r2SCAN+rVV10 run on C₁₁H₁₁FO₂ (P2₁) finished: unit cell volume = 424.0 Å³, number of formula units Z = 2, volume per atom = 8.480 Å³
LDA run on In₃Al₂P₅ (I4̄m2) finished: unit-cell volume = 453.5 Å³, number of formula units Z = 2
r²SCAN run on ilmenite sodium antimonate finished: unit cell volume (hexagonal axes) = 388.8 Å³, number of formula units Z = 6
r²SCAN run on Mo₄Ru₅Al (P4/mmm) finished: unit cell volume = 143.7 Å³, number of atoms in the cell = 10
HSE06 run on rocksaline MgMoN₂ finished: volume of the conventional unit cell (Z = 2) = 75.97 Å³, volume per atom = 9.496 Å³
OFR2 run on RhAl₃ (P6₃/mmc) finished: cell volume (Z = 2) = 120.6 Å³, volume per atom = 15.07 Å³
r2SCAN+rVV10 run on Tl₄TiS₄ (P2₁/c) finished: cell volume V = 1002 Å³, number of atoms in the cell = 36
r2SCAN+rVV10 run on Ag₂CdHfTe₄ (P4̄2m) finished: volume of the conventional unit cell = 269.1 Å³, number of atoms in the cell = 8
PBE run on SrBeSi (P6₃/mmc) finished: unit cell volume (6 atoms) = 129.2 Å³
r²SCAN run on LiSbWO₆ (Imma) finished: unit cell volume = 532.6 Å³, number of formula units Z = 4
SCAN+rVV10 run on Al₃GaSe₂S₂ (Pm) finished: cell volume V = 187.2 Å³, number of formula units Z = 1, volume per atom = 23.40 Å³
r2SCAN+rVV10 run on Sr₇Au₅ (C2/m) finished: conventional cell volume = 821.5 Å³, number of atoms in the cell = 24
r2SCAN+rVV10 run on C₅H₉ErN₂O₈ (C222₁) finished: unit cell volume = 999.0 Å³, number of atoms in the cell = 100, volume per atom = 9.990 Å³
r²SCAN run on Ti₅VGa₃ (P6₃/mcm) finished: conventional cell volume = 284.4 Å³, number of formula units Z = 2, volume per atom = 15.80 Å³
PET-OMat-S (machine-learned potential) run on TlNiF₆ (R3̄) finished: unit cell volume (hexagonal axes, 24 atoms) = 339.9 Å³
r²SCAN run on SrAl₂C₂ (Amm2) finished: cell volume V (Z = 2) = 151.4 Å³, volume per atom = 15.14 Å³